Calculated properties

compound, space group, functional, result
InGaCrF6, "C2, #5", r2SCAN+U, second-order elastic constant C44 10.8 GPa; second-order elastic constant C55 9.7 GPa; second-order elastic constant C66 12.4 GPa; second-order elastic constant C15 2.6 GPa; second-order elastic constant C25 -4.9 GPa; second-order elastic constant C35 -1.3 GPa
Hf2TaCo2, "Immm, #71", r2SCAN, second-order elastic constant C44 37.2 GPa; second-order elastic constant C55 45.0 GPa; second-order elastic constant C66 49.1 GPa